DFT (r2SCAN) predicts that Ni2PtSi [No. 123] has an unscreened Drude plasma energy of 2.52 eV, a lowest bare plasma energy over all polarisations of 2.43 eV, a lowest bulk plasmon energy of 18.79 eV, a −ε′/ε″ (633 nm) of 0.21, a total solar absorptance of an opaque surface of 38 % and a light transmittance τv of a 10 nm layer of 14 %.